Formula  Symmetry  observed  Functional  Formation energy relative to the convex hull [meV per atom]  Cohesive energy E_c [eV per atom]  Electronic DOS g(E_F) [per eV per atom]  Unrenormalized Sommerfeld coefficient γ_0 [mJ/(mol K²)]  ρ [g cm⁻³]  ΔE_f with SOC [eV per atom]
ordered Ta0.5Nb0.5W0.5Mo0.5  F-43m  Ta0.5Nb0.5W0.5Mo0.5 (bcc, Im-3m): density 13.75 g/cm³ (as-cast, near-equiatomic)  r2SCAN meta-GGA  19  7.11  0.59  2.80  13.74  -0.109
Ti2HfC3  P-3m1  -  r2SCAN meta-GGA  43  7.40  0.13  1.86  7.85  -0.973